1. Pb3Y2Sn3S12 (Pmc21): r2SCAN + SOC r2SCAN-calculated gap including spin-orbit effects 0.96 eV
2. Rh3SiB (P21/m): r2SCAN meta-GGA C46 29.0 GPa
3. Fr2RbYF6 (Fm-3m): r2SCAN meta-GGA hull distance 0.0 meV per atom, calculated density 5.33 g/cm3, SOC-corrected formation energy -3.547 eV atom⁻¹
4. NaSbP2S6 (P21): HSE06, with r2SCAN's spin-orbit correction calculated absorber energy bandgap (Eg) in the photodiode 2.86 eV
5. YOsPO (P4/nmm): r2SCAN meta-GGA unscreened intraband plasma energy 3.19 eV, lowest principal unscreened plasma frequency 0.43 eV, lowest plasmon frequency 17.86 eV, solar absorptance at zero transmittance 62 %, T_vis of a 10 nm film 30 %, hyperbolic bandwidth 0.49 eV
6. FeTa2S6 (Cm): r2SCAN + SOC (remark: The undoped crystal's own electrons and holes change the coefficient by 10 μV/K or more up to 10¹⁸ per cm³ at 900 K, and the second set's often at heavier doping and lower temperature too. Those values hang on the gap, and on giving electrons and holes the same relaxation time. r2SCAN usually makes a gap too narrow) intrinsic carrier density at 600 K 4.1e+15 per cm³, intrinsic carrier density at 900 K 4.7e+17 per cm³
7. Ba4SiI4 (C2/m): r2SCAN+rVV10 principal EFG component Vzz at the Si site 0.69 ×10²¹ V/m², η of the EFG at Si 0.43
8. BaIrSbO6 (P312), (10-10) surface, ending in half a plane of BaO2 over Ir, from the bulk band edges: r2SCAN meta-GGA surface electron affinity χ 4.1 eV